[r²SCAN+U] Pu2TeF4 [R-3m, rhombohedral]: magnetic moment = 0.00 μB per formula unit
[DFT-r2SCAN] Cs2LiVO4 [Cmc21, orthorhombic]: total spin moment = 0.00 μB per formula unit
[r²SCAN+rVV10] BaPt(CN)4 [P4/mmm]: net magnetic moment = 0.00 μB/formula unit
[DFT-r2SCAN] TiGaAl2 [I4/mmm]: total magnetic moment = 0.00 μB/formula unit
[r²SCAN+rVV10] Y2C2HBr [Cm, monoclinic]: total spin moment = 0.00 μB per formula unit
[DFT-r2SCAN] K3Li2TlF9 [P-3m1, trigonal]: net moment per formula unit = 1.00 μB
[LDA (VWN)] praseodymium cuprate [I4/mmm, tetragonal] (remark: other calculations of this phase find no net moment): magnetic moment per formula unit = 3.48 μB
[r²SCAN+rVV10] MgAl2Se4 [I-4]: net moment = 0.00 μB/formula unit